Q: What does r2SCAN+U shifted to the HSE06 gap give for rhombohedral Na3NiCo3O8 in R-3m?
A: The calculated absorption onset energy minus bandgap is 0.04 eV, the lowest photon energy with direct absorption coefficient α_dir ≥ 10 μm⁻¹ is 2.90 eV, the direct absorption coefficient at 589 nm is 0.00 per μm and the maximum theoretical PV efficiency for a 0.5-micrometer-thick absorber (direct absorption only) is 9.2 %.

Q: What does r2SCAN meta-GGA give for tetragonal Ba5Ca2Nb3O15 in I4/m?
A: The logarithmic derivative of the magnetic moment with respect to volume is 0.32 and the K is 113 GPa.

Task: estimate the r2SCAN meta-GGA result for orthorhombic YbOsO3 in Cmcm.
Answer: ωp 1.28 eV, rms Fermi velocity ⟨v_F²⟩^(1/2) 0.76 ×10⁵ m/s, figure of merit ρ0λ 32.7 ×10⁻¹⁶ Ω m², smallest principal plasma frequency 0.26 eV, ħω_p (max) 1.76 eV and figure of merit ρλ along the optimal transport axis 20.9 ×10⁻¹⁶ Ω m²

Q: What does r2SCAN+rVV10 with HSE06 band edges give for Sb_Ga in tetragonal GaAlSb2 in I-42d (at the allowed chemical potentials that minimize its formation energy)?
A: The defect formation energy ΔHD,q (q = -4, EF = EV) is 7.84 eV.

Task: estimate the HSE06 + spin-orbit coupling result for positive charge carriers (holes) in orthorhombic Cs(NH3)NH2 in Pnma (remark: The holes are so heavy that they may hop rather than move in bands, which the calculation assumes).
Answer: thermopower at 300 K for a doping level of 1e+18 cm⁻³ 790 μV K⁻¹, thermopower at 300 K for a doping level of 1e+19 cm⁻³ 591 μV K⁻¹, thermopower at 300 K for a doping level of 1e+20 cm⁻³ 393 μV K⁻¹ and thermopower at 300 K for a doping level of 1e+21 cm⁻³ 196 μV K⁻¹

Task: estimate the r2SCAN meta-GGA result for triclinic CuNiSe2 in P-1.
Answer: Vzz at the Cu nucleus -2.02 ×10²¹ V/m², EFG asymmetry (Cu) 0.17, Cu NQCC (absolute value) 10.7 MHz, highest nuclear quadrupole resonance frequency of copper 5.39 MHz, Vzz at the Ni nucleus -5.63 ×10²¹ V/m² and EFG asymmetry (Ni) 0.51

Task: estimate the r2SCAN meta-GGA result for monoclinic Sr3Ag2Si4 in C2/m.
Answer: bulk modulus B 59 GPa

Task: estimate the HSE06 hybrid DFT result for orthorhombic Cd3ZnTe4 in Pmm2.
Answer: frequency of the lowest Γ-point optical mode (negative values denote imaginary frequencies) 36.20 1/cm

Task: estimate the r2SCAN meta-GGA result for rhombohedral SrPdH6 in R-3m.
Answer: V/N 10.4 Å³/atom

Q: What does r2SCAN meta-GGA give for tetragonal Ba3Au2In in P4/mmm?
A: The Vzz at the In nucleus is -11.4 ×10²¹ V/m², the EFG asymmetry (In) is 0.00, the In NQCC (absolute value) is 212 MHz and the highest nuclear quadrupole resonance frequency of indium is 35.3 MHz.

Q: What does HSE06 hybrid DFT give for a (001)-oriented surface of tetragonal Ca3Ti2O7 in I4/mmm (terminated by TiO2 over Ca, from the bulk band edges)?
A: The surface IP is 6.85 eV.

Q: What does r2SCAN meta-GGA give for orthorhombic SmCrS3 in Pnma (absolute temperature 300 K)?
A: The v_median of heat carriers along the axis of smallest κ is 2.0 km/s and the median τph (heat carriers, lowest-κ direction) is 14 ps.